crystal	symmetry	functional	remark	result
K2TeO3	P-3	PET-OMat-S+D3(BJ) (machine-learned potential)	-	cell volume V (Z = 2) 241.0 Å³; volume per atom 20.08 Å³
LiLaI4	Pmc21	DFT-LDA	-	cell volume V (Z = 2) 429.0 Å³
tetragonal AuRh2Ca3	#123	r2SCAN meta-GGA	-	cell volume V 125.0 Å³; number of formula units Z 1; volume per atom 20.84 Å³
orthorhombic Au2NaKTe2	#38	MACE-MPA-0+D3(BJ) (machine-learned potential)	doubtful: it relaxed to a cell whose proportions differ from the given one's by over 8%	cell volume V 367.8 Å³; number of atoms in the cell 12; volume per atom 30.65 Å³
tetragonal carbon diselenide	#136	r2SCAN+D3(BJ)	-	cell volume V (Z = 2) 184.5 Å³; volume per atom 30.75 Å³
monoclinic Ni6Rh3Sc2Y	#12	r2SCAN meta-GGA	-	cell volume V 332.2 Å³; number of formula units Z 2
InGa2AlP4	R3m	GFN1-xTB (tight binding)	-	cell volume V (hexagonal axes) 550.6 Å³; number of atoms in the cell 24
monoclinic ZrBaK5As4	#9	r2SCAN+rVV10	-	cell volume V (44 atoms) 1554 Å³; volume per atom 35.32 Å³